DFT results

Calculations on Rb2Sn2BiSb in No. 156 with r²SCAN+rVV10 yield a nearest-neighbour Sn–Sb distance of 2.93 Å, a nearest-neighbour Sn–Bi distance of 2.97 Å, a nearest-neighbour Rb–Sb distance of 3.66 Å and a nearest-neighbour Rb–Bi distance of 3.69 Å.

With DFT (r2SCAN), we obtain for AgB4O6F in No. 5 a nearest-neighbour B–O distance of 1.34 Å, a nearest-neighbour B–F distance of 1.41 Å and a nearest-neighbour Ag–O distance of 2.46 Å.

Calculations on Sc2PdGe3 in No. 8 with DFT (r2SCAN) yield a nearest-neighbour Pd–Ge distance of 2.46 Å and a nearest-neighbour Sc–Ge distance of 2.81 Å.

Calculations on Pb2ReF8 in No. 2 with r²SCAN+rVV10 yield a nearest-neighbour Re–F distance of 1.95 Å and a nearest-neighbour Pb–F distance of 2.30 Å.

Calculations on Ce2Rh2Tl in No. 127 with DFT (r2SCAN) yield a nearest-neighbour Ce–Rh distance of 2.79 Å and a nearest-neighbour Rh–Tl distance of 3.00 Å.

Calculations on Ho2Sc2BCl5 in No. 12 with DFT (r2SCAN) yield a nearest-neighbour Sc–B distance of 2.31 Å, a nearest-neighbour Ho–B distance of 2.50 Å, a nearest-neighbour Sc–Cl distance of 2.59 Å and a nearest-neighbour Ho–Cl distance of 2.72 Å.

Calculations on CsBaAu3H6 in No. 146 with DFT (r2SCAN) yield a nearest-neighbour Au–H distance of 1.64 Å, a nearest-neighbour Ba–H distance of 2.70 Å and a nearest-neighbour Cs–H distance of 3.21 Å.

With DFT (r2SCAN), we obtain for LiSrGaP2 in No. 12 a nearest-neighbour Ga–P distance of 2.38 Å, a nearest-neighbour Li–P distance of 2.44 Å and a nearest-neighbour Sr–P distance of 3.01 Å.

With DFT (r2SCAN), we obtain for SrYCuSe2S in No. 63 a nearest-neighbour Cu–S distance of 2.39 Å, a nearest-neighbour Cu–Se distance of 2.45 Å, a nearest-neighbour Y–S distance of 2.75 Å and a nearest-neighbour Sr–S distance of 3.03 Å.

Calculations on Tl3CeY3Se8 in No. 166 with r²SCAN+rVV10 yield a nearest-neighbour Ce–Se distance of 2.86 Å, a nearest-neighbour Y–Se distance of 2.87 Å and a nearest-neighbour Tl–Se distance of 3.29 Å.

Calculations on Ba3Mg2Ga2 in No. 57 with DFT (r2SCAN) yield a nearest-neighbour Mg–Ga distance of 2.83 Å and a nearest-neighbour Ba–Ga distance of 3.34 Å.

Calculations on Ca4SiI4 in No. 12 with r²SCAN+rVV10 yield a nearest-neighbour Ca–Si distance of 2.84 Å and a nearest-neighbour Ca–I distance of 3.19 Å.